Computed values

| formula | space group | method | result |
|---|---|---|---|
| Sc2HfCu4Ge4 (scandium hafnium copper germanide) | Immm, no. 71 | r2SCAN | conventional cell volume 342.8 Å³; number of atoms in the cell 22 |
| MoRe2As7 (molybdenum rhenium arsenide) | I4/mmm, no. 139 | r²SCAN+rVV10 | conventional cell volume 674.8 Å³; number of atoms in the cell 40; volume per atom 16.87 Å³ |